Calculated properties

compound & symmetry & system & method & result & experiment \\
\hline
NiAs-type PtSn & - & point defect Y$_{\mathrm{Pt}}$, 1/16 substitution & HISS & density of states within about 0.4 eV of the Fermi level 0.320 states/eV per atom & - \\
NbCo2 & Immm & - & PBEsol & density of states within about 0.4 eV of the Fermi level 1.337 states/eV per atom; spin polarisation near the Fermi level -36.96 %; highest zone-centre vibration of the computed cell 281.6 cm⁻¹; largest spin moment on one atom 0.876 μB & - \\
CrN & I4/mmm, no. 139 & ε$_{biax}$ = +2% in the (110) plane & r²SCAN & density of states within about 0.4 eV of the Fermi level 0.132 states/eV per atom; largest spin moment on one atom 2.698 μB; energy relative to the unstrained cell 14.78 meV/atom; mean in-plane stress, positive in tension 12.56 GPa & unstrained CrN (orthorhombic, Pnma): ordered moment = 2.4 μB (for Cr) \\
Sr$_2$Pt$_4$PdGa$_3$ & P$\bar{4}$m2, no. 115 & - & AM05 & density of states within about 0.4 eV of the Fermi level 0.445 states/eV per atom & - \\
La$_8$As$_3$Se$_5$ & R$\bar{3}$m, no. 166 & point defect Te$_{\mathrm{Se}}$ (site 1 of 3), 1/10 substitution & r2SCAN+rVV10+SOC & density of states within about 0.4 eV of the Fermi level 0.471 states/eV per atom & - \\
Zr2CuAs4 & P-4m2 & - & HSE06 & density of states within about 0.4 eV of the Fermi level 0.187 states/eV per atom & - \\
tetragonal Fe$_2$B & I4/mcm, no. 140 & point defect Al$_{\mathrm{B}}$, 1/8 substitution & r2SCAN+rVV10 & density of states within about 0.4 eV of the Fermi level 0.473 states/eV per atom; spin polarisation near the Fermi level -47.79 %; largest spin moment on one atom 2.590 μB & - \\
CoNi$_7$Si$_2$Ge$_2$ & Pm, no. 6 & - & r²SCAN & density of states within about 0.4 eV of the Fermi level 0.437 states/eV per atom & - \\
AuIn$_2$ & Fm$\bar{3}$m, no. 225 & - & optB88-vdW & density of states within about 0.4 eV of the Fermi level 0.342 states/eV per atom & - \\
SbP & P$\bar{1}$, no. 2 & point defect O$_{\mathrm{i}}^{0}$, supercell size: 36 atoms & HSE06+D3(BJ) & density of states within about 0.4 eV of the Fermi level 0.094 states/eV per atom & - \\
Ba$_5$Sr$_4$ & I4/mmm, no. 139 & - & PBEsol & density of states within about 0.4 eV of the Fermi level 1.374 states/eV per atom & - \\
Ti$_3$VSi$_8$ & C2, no. 5 & point defect Bi$_{\mathrm{Si}}$ (site 5 of 6), 1/24 substitution & HISS & density of states within about 0.4 eV of the Fermi level 0.276 states/eV per atom & - \\
SrIn$_2$ & Imma, no. 74 & - & PBEsol & density of states within about 0.4 eV of the Fermi level 0.411 states/eV per atom; resistivity times mean free path, ρλ (mean over directions) 29.62 10⁻¹⁶ Ω m² & - \\
MoReTe4 & P21/m & - & SCAN & density of states within about 0.4 eV of the Fermi level 0.408 states/eV per atom & - \\
Pd$_5$Sn$_7$ & I4mm, no. 107 & - & r2SCAN+SOC & density of states within about 0.4 eV of the Fermi level 0.357 states/eV per atom & - \\
RuIrNi$_4$Al$_2$C & P4/mmm, no. 123 & +3.6% uniaxial deformation along [110], cell otherwise fixed & LDA & density of states within about 0.4 eV of the Fermi level 0.699 states/eV per atom & - \\